Simulation summary

| crystal | space group | functional | result |
|---|---|---|---|
| In2Ga2AlAs2Sb3 | Cm | HSE06 | unit cell volume (20 atoms) 572.6 Å³ |
| PbSnAs2 (lead tin arsenide) | R3m, no. 160 | LDA | unit cell volume (hexagonal axes, 12 atoms) 381.1 Å³ |
| intermetallic RuRhCo3 | Cm, no. 8 | r²SCAN | unit cell volume (Z = 2) 124.0 Å³ |
| HfZrW2O10 (hafnium zirconium tungsten oxide) | P1, no. 1 | LDA | unit cell volume (14 atoms) 166.2 Å³; volume per atom 11.87 Å³ |
| intermetallic LiIr2Sn | Fm-3m, no. 225 | optB88-vdW | unit cell volume (Z = 4) 241.1 Å³ |
| Na6LiAgS4 (sodium lithium silver sulfide) | C2/m, no. 12 | GGA-PBE | unit cell volume 569.0 Å³; number of atoms in the cell 24 |
| intermetallic LuPdGa2 | Cmmm, no. 65 | GGA-PBE | unit cell volume (16 atoms) 307.2 Å³; volume per atom 19.20 Å³ |
| Si | P4_2/mnm, no. 136 | PET-MAD-S 1.6 (machine-learned potential) | unit cell volume 276.9 Å³; number of atoms in the cell 12; volume per atom 23.07 Å³ |
| Ra2LaPaO6 (radium lanthanum protactinium oxide) | P2_1/c, no. 14 | r²SCAN | unit cell volume 370.0 Å³; number of formula units Z 2 |
| Sr4Fe4O11 | Cmmm | r²SCAN+U | unit cell volume (Z = 2) 463.2 Å³; volume per atom 12.19 Å³ |
| CdCuAgGeSe4 | I-4, no. 82 | vdW-DF2 | unit cell volume (16 atoms) 459.5 Å³ |
| Mg4PtRh | Cmmm | GGA-PBEsol | unit cell volume 206.1 Å³; number of formula units Z 2 |
| NaCu7O4 (sodium copper oxide) | C2/m, no. 12 | r²SCAN | unit cell volume 324.2 Å³; number of formula units Z 2; volume per atom 13.51 Å³ |
| HfSiC2 | P6_3mc, no. 186 | MACE-MPA-0 (machine-learned potential) | unit cell volume 107.7 Å³; number of formula units Z 2 |
| GeSi2N4 | Pm, no. 6 | GGA-PBEsol | unit cell volume (Z = 2) 155.1 Å³ |
| GaAlP2 (gallium aluminum phosphide) | P3m1, no. 156 | GGA-PBEsol | unit cell volume 81.18 Å³; number of formula units Z 1 |